* Ba$_{3}$Bi$_{2}$Te$_{2}$S$_{4}$ [R$\bar{3}$m]: HSE06 + SOC intrinsic σ/τ at 300 K 0.0024 ×10¹⁸ per Ω m s, intrinsic σ/τ at 600 K 0.12 ×10¹⁸ per Ω m s, intrinsic σ/τ at 900 K 0.51 ×10¹⁸ per Ω m s
* BaCa$_{2}$SeO$_{6}$ [R$\bar{3}$], -1% (0001) biaxial strain: hybrid DFT (HSE06) lowest zone-centre optic mode frequency (negative when imaginary) 94.06 1/cm